Computed values

- In4TeSe2S (Pm, no. 6): DFT (LDA) volume of the conventional unit cell 234.2 Å³, number of formula units Z 1
- TaSbO5 (P2/m): DFT-PBEsol volume of the conventional unit cell (Z = 2) 191.5 Å³
- Tl2PtBr4 (P4/mmm): SevenNet-l3i5 (machine-learned potential) volume of the conventional unit cell (Z = 1) 253.5 Å³
- NbWRu2Co2 (Imm2, no. 44): DFT-r2SCAN volume of the conventional unit cell (12 atoms) 166.4 Å³
- MgPbO2I2 (Pmm2, no. 25): PBE+D3(BJ) volume of the conventional unit cell (6 atoms) 143.2 Å³
- VSb3Te8 (R-3m, no. 166): rev-vdW-DF2 volume of the conventional unit cell (hexagonal axes) 1130 Å³, number of formula units Z 3
- Cd4SeSTe2 (Pm, no. 6): Stillinger-Weber (force field) volume of the conventional unit cell 239.4 Å³, number of formula units Z 1, volume per atom 29.93 Å³
- CoGe4 (P3_121, no. 152): DFT-r2SCAN volume of the conventional unit cell (15 atoms) 242.2 Å³
- Ti2RuCoSi2 (Pmn2_1, no. 31): PET-OMat-S (machine-learned potential) volume of the conventional unit cell (Z = 2) 166.4 Å³
- V8NiPd2Pt (C2/m): DFT-PBEsol volume of the conventional unit cell (Z = 2) 316.1 Å³
- CuInSnSe4 (Imma, no. 74): DFT-PBEsol volume of the conventional unit cell 665.6 Å³, number of atoms in the cell 28
- Mg4Sn3GeSb8 (P1, no. 1): DFT-r2SCAN volume of the conventional unit cell (16 atoms) 543.6 Å³, volume per atom 33.98 Å³
- layered LiRhO2 (R-3m): DFT-r2SCAN volume of the conventional unit cell (hexagonal axes) 112.8 Å³, number of atoms in the cell 12
- Er2BiSe (R-3m, no. 166): DFT-PBEsol volume of the conventional unit cell (hexagonal axes, 12 atoms) 327.7 Å³, volume per atom 27.31 Å³
- hafnium indium carbide MAX phase: DFT-PBE volume of the conventional unit cell (8 atoms) 142.2 Å³
- CoFe2Zn (P4mm, no. 99): MACE-MPA-0 (machine-learned potential) volume of the conventional unit cell (Z = 1) 48.50 Å³
- BaNiGa2 (R-3m, no. 166): DFT-r2SCAN volume of the conventional unit cell (hexagonal axes, 12 atoms) 271.7 Å³
- Sn5Se6 (R-3m): rev-vdW-DF2 volume of the conventional unit cell (hexagonal axes, Z = 3) 886.8 Å³, volume per atom 26.87 Å³
- Y2TiSiO7 (Pm, no. 6): DFT-r2SCAN volume of the conventional unit cell 296.6 Å³, number of formula units Z 2
- LuInOSe2 (P4/nmm, no. 129): PBEsol+D3(BJ) volume of the conventional unit cell (10 atoms) 199.1 Å³, volume per atom 19.91 Å³
- LiCo2Si (Fm-3m, no. 225): DFT (LDA) volume of the conventional unit cell (Z = 4) 153.9 Å³
- Zn7In11Sn7P25 (P1, no. 1): DFT-r2SCAN volume of the conventional unit cell 1198 Å³, number of atoms in the cell 50
- Cs2ZnSnTe2Se2 (C2, no. 5): PET-OMat-S (machine-learned potential) volume of the conventional unit cell 601.4 Å³, number of formula units Z 2
- HfZrGa (P6_3/mmc, no. 194): BEEF-vdW volume of the conventional unit cell (Z = 2) 119.0 Å³, volume per atom 19.84 Å³
- W3Mo5 (Cmmm, no. 65): DFT-r2SCAN volume of the conventional unit cell 251.8 Å³, number of formula units Z 2
- InGaBi2 (P-4m2): DFT (LDA) volume of the conventional unit cell 134.1 Å³, number of formula units Z 1
- Ti2W2CN (Imm2, no. 44): DFT (LDA) volume of the conventional unit cell (12 atoms) 142.8 Å³
- Ga2Al (P-3m1, no. 164): DFT-r2SCAN volume of the conventional unit cell (3 atoms) 50.97 Å³, volume per atom 16.99 Å³
- AlGa3O6 (R3): PET-OMAD-S (machine-learned potential) volume of the conventional unit cell (hexagonal axes) 282.7 Å³, number of formula units Z 3
- Ba3BPO3 (P6_3/mmc, no. 194): DFT-PBEsol volume of the conventional unit cell 345.8 Å³, number of atoms in the cell 16, volume per atom 21.61 Å³
- rhombohedral graphite (carbon) (R-3m, no. 166): r2SCAN+rVV10 volume of the conventional unit cell (hexagonal axes) 52.42 Å³, number of atoms in the cell 6
- Cd2HgS3 (Imm2, no. 44): MACE-MPA-0+D3(BJ) (machine-learned potential) volume of the conventional unit cell (Z = 2) 306.9 Å³